Simulation summary

At the HSE level, the point defect Te_Al in LaAlO3 glass (remark: this method missed its lab check; a learned potential made the glass; often inside a band) shows a standard deviation over sites of the vertical level above valence band (charge +2 to +3) of 0.52 eV, a standard deviation over sites of the vertical level above valence band (charge +1 to +2) of 0.05 eV and a standard deviation over sites of the vertical level above valence band (charge +1 to 0) of 0.21 eV.
According to HSE, the point defect Ge_Ga in InGaZnO4 glass (remark: this method missed its lab check; a learned potential made the glass; only 2 of 6 sites gave a value) has a standard deviation over sites of the vertical level above valence band (charge -1 to 0) of 0.44 eV.
At the HSE level, the point defect Nb_Si in Si4N2O5 glass (remark: this method missed its lab check in oxides; a learned potential made the glass; HSE06 spreads holes too much in silica) shows a standard deviation over sites of the vertical level above valence band (charge +1 to 0) of 0.45 eV, a standard deviation over sites of the vertical level above valence band (charge 0 to +1) of 0.45 eV, a standard deviation over sites of the vertical level above valence band (charge 0 to -1) of 0.45 eV and a standard deviation over sites of the vertical level above valence band (charge -1 to 0) of 1.16 eV.
At the HSE level, the point defect Fe_i in HfSiO4 glass (remark: this method missed its lab check; a learned potential made the glass; often inside a band) shows a standard deviation over sites of the vertical level above valence band (charge +2 to +3) of 0.35 eV.
At the HSE level, the point defect N_O in In2O3 glass (remark: this method missed its lab check; a learned potential made the glass; often inside a band) shows a standard deviation over sites of the vertical level above valence band (charge 0 to -1) of 0.30 eV.
According to HSE, the point defect N_O in Al2MgO4 glass (remark: this method missed its lab check; a learned potential made the glass) has a standard deviation over sites of the vertical level above valence band (charge 0 to -1) of 0.39 eV and a standard deviation over sites of the vertical level above valence band (charge -1 to 0) of 0.47 eV.